compound	symmetry	system	functional	result
LaY4Te6	Cmcm, No. 63	-	HSE06	calculated band gap with spin-orbit coupling 0.00 eV
CdIrAsO6	P-31c	-	r2SCAN	calculated band gap with spin-orbit coupling 0.00 eV
HfZr2Fe9	R-3m	-	r2SCAN	calculated band gap with spin-orbit coupling 0.00 eV
Al1.875Sc0.125O3	R-3c	random alloy	HSE06	calculated band gap with spin-orbit coupling 7.56 eV
Mg2Pt5B	I4mm	-	r2SCAN	calculated band gap with spin-orbit coupling 0.00 eV
AgCuCdSiS4	Pmn21, No. 31	disordered solid solution	HSE06	calculated band gap with spin-orbit coupling 2.22 eV; calculated gap bowing 0.15 eV
Ca2Ir4ZnAs3	P-4m2, No. 115	-	r2SCAN	calculated band gap with spin-orbit coupling 0.00 eV
ScHfSnC	P-6m2, No. 187	-	r2SCAN	calculated band gap with spin-orbit coupling 0.00 eV
Pt6AgB3	Cm, No. 8	-	r2SCAN	calculated band gap with spin-orbit coupling 0.00 eV
Sr2Au6Al3	R-3c, No. 167	-	r2SCAN	calculated band gap with spin-orbit coupling 0.00 eV
BaPd3Te2	C2/m, No. 12	-	HSE06	calculated band gap with spin-orbit coupling 0.00 eV
BaPtN	P42/mmc, No. 131	-	HSE06	calculated band gap with spin-orbit coupling 0.00 eV
Ba2Ga7Sn	P-4m2	-	r2SCAN	calculated band gap with spin-orbit coupling 0.00 eV
Ba2MgPt3Sb4	P-4m2, No. 115	-	HSE06	calculated band gap with spin-orbit coupling 0.00 eV
Ti9SnO20	C2/m, No. 12	-	HSE06	calculated band gap with spin-orbit coupling 3.44 eV
CaLaPtGe2	C2/m, No. 12	-	r2SCAN	calculated band gap with spin-orbit coupling 0.00 eV